DFT results

Task: estimate the DFT-r2SCAN result for the (01-12) surface of Ta7Fe6 [R-3m] (ending in half a plane of Ta over Ta and Fe).
Answer: γ_surf 3.04 J/m2

Q: What does DFT-r2SCAN give for double perovskite La2NiTiO6(11-2) surface (remark: perhaps lowered by a distortion)?
A: The γ_surf is 1.20 J/m2.

Task: estimate the MACE-MPA-0 (machine-learned potential) result for the (11-20) surface of Cd5S4Se [R-3m] (5.8 Å film).
Answer: γ_surf 0.56 J/m2

Task: estimate the DFT-r2SCAN result for cubic ZrRuIrGa(100) surface [F-43m] (outermost layer half a plane of RuIr, subsurface ZrGa).
Answer: γ_surf 2.49 J/m2

Task: estimate the DFT-r2SCAN result for hexagonal UPd2Al3(21-31) surface [P6/mmm].
Answer: γ_surf 1.69 J/m2

Task: estimate the DFT-r2SCAN result for tetragonal Co5Al4Ge(101) surface [P4/mmm] (outermost layer CoAl, subsurface CoAl and CoGe).
Answer: γ_surf 2.46 J/m2

Q: What does DFT-r2SCAN give for the (010) surface of NdMoBO6 [P21/c] (remark: perhaps lowered by a distortion)?
A: The γ_surf is 0.73 J/m2.

Task: estimate the DFT-r2SCAN result for cubic MgTiPd2(110) surface [Fm-3m].
Answer: γ_surf 1.41 J/m2

Q: What does PET-OMAD-S (machine-learned potential) give for tetragonal Nb3Au(110) surface [P4/mmm] (slab thickness = 7.1 Å)?
A: The γ_surf is 2.02 J/m2.

Q: What does r²SCAN+rVV10 give for cubic NaCaP(331) surface [F-43m] (remark: may be polar)?
A: The γ_surf is 0.73 J/m2.

Task: estimate the r²SCAN+rVV10 result for tetragonal Hg4CdSe5(001) surface [I-4m2].
Answer: γ_surf 0.26 J/m2

Q: What does PET-MAD-S 1.6 (machine-learned potential) give for cubic IrRhIn2(110) surface [Fm-3m] (slab thickness = 9.1 Å)?
A: The γ_surf is 1.32 J/m2.